Computed values

Within rev-vdW-DF2, Ge2Ga2S5 in P-3m1 is found to have a unit cell volume (Z = 1) of 174.2 Å³. Within r2SCAN, Ca1 Ge2 Pd3 in P6/mmm is found to have a cell volume (6 atoms) of 108.5 Å³. Within r2SCAN, Ni8Cu3In4Sn4 in Amm2 is found to have a unit cell volume (38 atoms) of 598.5 Å³. tin tetrafluoride in C2/c was studied in HSE06+D3, where its unit cell volume (Z = 4) equals 224.5 Å³ and its volume per atom equals 11.23 Å³. Au1 In3 Sc2 in P3m1 was studied in r2SCAN, where its unit cell volume (Z = 1) equals 134.0 Å³. Within r²SCAN+rVV10, zirconium(IV) selenide in R-3m is found to have a unit cell volume (hexagonal axes) of 237.2 Å³, a number of formula units Z of 3 and a volume per atom of 26.35 Å³. Fe1 Ni5 in P2/m was studied in PBEsol, where its unit-cell volume equals 63.18 Å³ and its number of formula units Z equals 1. Within r2SCAN, Al1 Si3 Sr4 in Pmm2 is found to have a unit cell volume of 233.1 Å³ and a number of atoms in the cell of 8. Ca1 Cd3 Sb4 Sr2 in I-42d was studied in r2SCAN, where its volume of the unit cell (Z = 4) equals 1175 Å³. Within rVV10, Rh5Mn in P-3m1 is found to have a cell volume (Z = 1) of 84.24 Å³ and a volume per atom of 14.04 Å³. Cd1 Sn2 Te3 in I4/mmm was studied in PBEsol, where its unit cell volume (Z = 2) equals 355.4 Å³. Within r2SCAN, TlCrSe2 in P-3m1 is found to have a unit cell volume (4 atoms) of 95.00 Å³ and a volume per atom of 23.75 Å³. Within PBEsol, Co1 Ge1 Ni1 Si1 in P2_1 is found to have a cell volume (Z = 2) of 91.85 Å³. Ru2Rh4Pd in R-3m was studied in r2SCAN, where its volume of the unit cell (hexagonal axes) equals 290.2 Å³, its number of formula units Z equals 3 and its volume per atom equals 13.82 Å³. Ge1 Sn1 in Imm2 was studied in PBEsol, where its unit cell volume equals 342.8 Å³, its number of atoms in the cell equals 12 and its volume per atom equals 28.57 Å³. Within r2SCAN, Na2Sr2Pd in I4/mmm is found to have a unit cell volume of 359.6 Å³ and a number of formula units Z of 2. VAu8 in I4/mmm was studied in MACE-MPA-0 (machine-learned potential) (remark: not the ground state), where its volume of the unit cell (Z = 2) equals 319.7 Å³. lithium hydride in Fm-3m was studied in r2SCAN, where its conventional cell volume (8 atoms) equals 64.24 Å³ and its volume per atom equals 8.030 Å³. Within PET-OMat-S (machine-learned potential), Ga2 Mg1 Rh4 Zn1 in I-4m2 is found to have a unit cell volume of 451.8 Å³ and a number of atoms in the cell of 32. Within PET-MAD-S 1.6+D3(BJ) (machine-learned potential), LiGaGe-type lithium zinc antimonide is found to have a conventional cell volume of 117.4 Å³ and a number of atoms in the cell of 6. Within PBE, Co1 Cr2 Dy3 Li1 in Cmcm is found to have a volume of the unit cell of 603.7 Å³ and a number of atoms in the cell of 28. Within r²SCAN+rVV10, Ba1 Cr1 Se3 in P2_1 is found to have a cell volume V of 550.6 Å³ and a number of formula units Z of 4. Within PET-OMat-S (machine-learned potential), Co4 Fe3 Mn1 in Im-3m is found to have a conventional cell volume of 185.8 Å³ and a number of formula units Z of 2. Within PBEsol, scandium dodecaboride in Fm-3m is found to have a cell volume V of 400.3 Å³ and a number of atoms in the cell of 52. Within PBE+D3(BJ), Re2 S1 Se3 in P3m1 is found to have a unit cell volume (6 atoms) of 110.6 Å³. Al1 Ir3 V2 in P4/mmm was studied in r2SCAN, where its unit-cell volume (Z = 1) equals 81.59 Å³. Within r2SCAN, Pa2Ir2Sn in P4/mbm is found to have a cell volume of 213.6 Å³, a number of atoms in the cell of 10 and a volume per atom of 21.36 Å³. barium metaantimonate in P-31m was studied in LAK, where its volume of the conventional unit cell equals 143.8 Å³ and its number of formula units Z equals 1. Within r²SCAN+rVV10, Cd2 Mg1 Se5 Zn2 in I-4m2 is found to have a volume of the unit cell (20 atoms) of 508.8 Å³ and a volume per atom of 25.44 Å³. C2 Hf1 Nb1 in R-3m was studied in r2SCAN, where its unit cell volume (hexagonal axes, Z = 3) equals 141.7 Å³. In5 Mg2 Zr1 in C222 was studied in r2SCAN, where its cell volume equals 373.8 Å³ and its number of atoms in the cell equals 16. Al8 Cr7 Se20 in R3m was studied in r²SCAN+rVV10, where its unit cell volume (hexagonal axes, 105 atoms) equals 2372 Å³.